According to r2SCAN, TiWC2 (space group R-3m, no. 166) has an absorption cross section per unit volume of a small sphere in water from 400 to 700 nm of 16 μm²/μm³ and an absorption cross section per unit volume of a small sphere in water from 700 to 1350 nm of 5.7 μm²/μm³.
At the r2SCAN with HSE06 band edges level, Al on Zr's site in Mg4ZrN4 (space group P-1) shows a zero-phonon transition energy for electron capture by the q = 0 defect of 1.61 eV, a reorganization energy for electron capture by the q = 0 defect of 0.60 eV, a mean phonon energy ħω for electron capture at q = 0 of 60 meV, a lower bound on the electron–phonon coupling strength (Huang–Rhys S) for electron capture at defect charge 0 of 9.9, a classical electron capture barrier for charge state 0 of 0.43 eV and a photoluminescence peak energy for radiative recombination of a conduction-band electron with the defect in charge state 0 of 1.01 eV.
At the r2SCAN level, TiPtZn (space group P-62m) shows a reflectivity at 450 nm of 53 %, a reflectivity at 550 nm of 55 %, a reflectivity at 633 nm of 58 % and a reflectivity at 650 nm of 58 %.
According to r2SCAN, a-Si–Zn–O (31 at.% Si, 3.4 at.% Zn and 65.5 at.% O) (remark: a learned potential made the glass) has a static dielectric constant of 4.315.